crystal  symmetry  theory  result
LiDyP4O12  C2/c, #15  DFT-r2SCAN  one-dimensional rms displacement of Li atoms at 0 K 0.083 Å; one-dimensional rms displacement of Dy atoms at 0 K 0.032 Å; one-dimensional rms displacement of P atoms at 0 K 0.041 Å; one-dimensional rms displacement of O atoms at 0 K 0.059 Å
BaAl2Se4  Cccm  r2SCAN+rVV10  one-dimensional rms displacement of Ba atoms at 0 K 0.043 Å; one-dimensional rms displacement of Al atoms at 0 K 0.053 Å; one-dimensional rms displacement of Se atoms at 0 K 0.045 Å
Ba3SrTe4  Cmmm  r2SCAN+rVV10  one-dimensional rms displacement of Ba atoms at 0 K 0.041 Å; one-dimensional rms displacement of Sr atoms at 0 K 0.047 Å; one-dimensional rms displacement of Te atoms at 0 K 0.042 Å
Cs2LiMnO4  Cmc2_1, #36  r2SCAN+U  one-dimensional rms displacement of Cs atoms at 0 K 0.047 Å; one-dimensional rms displacement of Li atoms at 0 K 0.082 Å; one-dimensional rms displacement of Mn atoms at 0 K 0.044 Å; one-dimensional rms displacement of O atoms at 0 K 0.070 Å
Ba2MgS3  Pnma  r2SCAN+rVV10  one-dimensional rms displacement of Ba atoms at 0 K 0.039 Å; one-dimensional rms displacement of Mg atoms at 0 K 0.056 Å; one-dimensional rms displacement of S atoms at 0 K 0.055 Å
CaCuMg30O32  P4/mmm, #123  DFT-r2SCAN  one-dimensional rms displacement of Ca atoms at 0 K 0.039 Å; one-dimensional rms displacement of Cu atoms at 0 K 0.038 Å; one-dimensional rms displacement of Mg atoms at 0 K 0.047 Å; one-dimensional rms displacement of O atoms at 0 K 0.051 Å
NH3  P2_13, #198  r2SCAN+rVV10  one-dimensional rms displacement of N atoms at 0 K 0.089 Å; one-dimensional rms displacement of H atoms at 0 K 0.163 Å
orthorhombic Ca2Si  -  DFT-r2SCAN  one-dimensional rms displacement of Ca atoms at 0 K 0.057 Å; one-dimensional rms displacement of Si atoms at 0 K 0.058 Å
M-type GdTaO4  -  DFT-r2SCAN  one-dimensional rms displacement of Gd atoms at 0 K 0.030 Å; one-dimensional rms displacement of Ta atoms at 0 K 0.027 Å; one-dimensional rms displacement of O atoms at 0 K 0.055 Å
Sc5As4Te  Immm, #71  DFT-r2SCAN  one-dimensional rms displacement of Sc atoms at 0 K 0.047 Å; one-dimensional rms displacement of As atoms at 0 K 0.039 Å; one-dimensional rms displacement of Te atoms at 0 K 0.035 Å
MgSO4  Pnma  DFT-r2SCAN  one-dimensional rms displacement of Mg atoms at 0 K 0.057 Å; one-dimensional rms displacement of S atoms at 0 K 0.040 Å; one-dimensional rms displacement of O atoms at 0 K 0.058 Å
Mo2Co21B6  Fm-3m, #225  DFT-r2SCAN  one-dimensional rms displacement of Mo atoms at 0 K 0.033 Å; one-dimensional rms displacement of Co atoms at 0 K 0.037 Å; one-dimensional rms displacement of B atoms at 0 K 0.057 Å
IrSb2  P2_1/c, #14  DFT-r2SCAN  one-dimensional rms displacement of Ir atoms at 0 K 0.027 Å; one-dimensional rms displacement of Sb atoms at 0 K 0.032 Å
tetragonal spinel CdMn2O4  -  r2SCAN+U  one-dimensional rms displacement of Cd atoms at 0 K 0.038 Å; one-dimensional rms displacement of Mn atoms at 0 K 0.040 Å; one-dimensional rms displacement of O atoms at 0 K 0.055 Å
B2 ScPt  Pm-3m  DFT-r2SCAN  one-dimensional rms displacement of Sc atoms at 0 K 0.046 Å; one-dimensional rms displacement of Pt atoms at 0 K 0.044 Å
Ca2Sn  Pnma, #62  DFT-r2SCAN  one-dimensional rms displacement of Ca atoms at 0 K 0.058 Å; one-dimensional rms displacement of Sn atoms at 0 K 0.043 Å
BaNi2V2O8  R-3  r2SCAN+U  one-dimensional rms displacement of Ba atoms at 0 K 0.041 Å; one-dimensional rms displacement of Ni atoms at 0 K 0.040 Å; one-dimensional rms displacement of V atoms at 0 K 0.037 Å; one-dimensional rms displacement of O atoms at 0 K 0.059 Å
Sm2Be2GeO7  P-42_1m, #113  DFT-r2SCAN  one-dimensional rms displacement of Sm atoms at 0 K 0.031 Å; one-dimensional rms displacement of Be atoms at 0 K 0.058 Å; one-dimensional rms displacement of Ge atoms at 0 K 0.033 Å; one-dimensional rms displacement of O atoms at 0 K 0.054 Å
K8Bi2Se  Immm  r2SCAN+rVV10  one-dimensional rms displacement of K atoms at 0 K 0.075 Å; one-dimensional rms displacement of Bi atoms at 0 K 0.042 Å; one-dimensional rms displacement of Se atoms at 0 K 0.062 Å
InBF4  Pnma, #62  DFT-r2SCAN  one-dimensional rms displacement of In atoms at 0 K 0.060 Å; one-dimensional rms displacement of B atoms at 0 K 0.071 Å; one-dimensional rms displacement of F atoms at 0 K 0.092 Å
CuSeO3·2H2O  P212121  DFT-r2SCAN  one-dimensional rms displacement of Cu atoms at 0 K 0.045 Å; one-dimensional rms displacement of H atoms at 0 K 0.136 Å; one-dimensional rms displacement of Se atoms at 0 K 0.040 Å; one-dimensional rms displacement of O atoms at 0 K 0.067 Å
Li2TaO3  Immm  DFT-r2SCAN  one-dimensional rms displacement of Li atoms at 0 K 0.083 Å; one-dimensional rms displacement of Ta atoms at 0 K 0.029 Å; one-dimensional rms displacement of O atoms at 0 K 0.054 Å
NbP2  C2/m, #12  DFT-r2SCAN  one-dimensional rms displacement of Nb atoms at 0 K 0.030 Å; one-dimensional rms displacement of P atoms at 0 K 0.045 Å
SrPdIn2  Cmcm, #63  DFT-r2SCAN  one-dimensional rms displacement of Sr atoms at 0 K 0.046 Å; one-dimensional rms displacement of Pd atoms at 0 K 0.042 Å; one-dimensional rms displacement of In atoms at 0 K 0.042 Å